Simulation summary

crystal  space group  case  functional  remark  result
w-AlN  -  complex of zirconium incorporated on the aluminum sublattice and carbon incorporated on the nitrogen sublattice  r²SCAN  at or just beyond a band edge in HSE06  transition level ε(-2/-1) measured from the VBM 5.31 eV
hexagonal EuHg₂  P6/mmm, no. 191  -  r²SCAN  -  density of states at the Fermi energy 0.71 per eV per atom